DFT results

PET-OMat-S (machine-learned potential) gives TaCoSi in P-42m, tetragonal a unit-cell volume of 182.7 Å³, a number of atoms in the cell of 12 and a volume per atom of 15.23 Å³.
DFT (PBEsol) predicts that Pt2AuCu5 in I4/mmm has a unit cell volume of 209.5 Å³ and a number of formula units Z of 2.
DFT (PBEsol) predicts that ScMn2Al4 in I4/mmm, tetragonal has a unit cell volume of 206.5 Å³ and a number of formula units Z of 2.
r2SCAN meta-GGA gives ScTaRh2Bi2 in Pmn2_1, orthorhombic a cell volume V (12 atoms) of 254.3 Å³.
DFT-LDA gives BaSrBiTaO6 in Cm, monoclinic a unit-cell volume of 296.2 Å³ and a number of atoms in the cell of 20.
PET-OMat-S (machine-learned potential) gives MnPd4 in I4/mmm, tetragonal a cell volume (10 atoms) of 151.1 Å³.
PET-OMat-S+D3(BJ) (machine-learned potential) predicts that Bi2Te2S in R-3m has a unit-cell volume (hexagonal axes) of 459.0 Å³, a number of formula units Z of 3 and a volume per atom of 30.60 Å³.
r2SCAN meta-GGA predicts that Co4IrAl5 in P4/mmm, tetragonal has a unit-cell volume of 118.2 Å³ and a number of atoms in the cell of 10.
r2SCAN+D3(BJ) gives t-PtBi2 a volume of the unit cell (9 atoms) of 233.1 Å³ and a volume per atom of 25.90 Å³.
DFT (PBEsol) predicts that ErPdBi in F-43m, cubic has a volume of the unit cell of 293.2 Å³ and a number of formula units Z of 4.
r2SCAN+rVV10 gives ordered RbBa0.5Ca0.5Br3 in P2_1/c, monoclinic a unit cell volume (20 atoms) of 752.4 Å³.
r2SCAN meta-GGA predicts that Nb2Se5 in C2/m, monoclinic (remark: doubtful: it relaxed to a cell whose proportions differ from the given one's by over 8%) has a cell volume (Z = 2) of 466.2 Å³.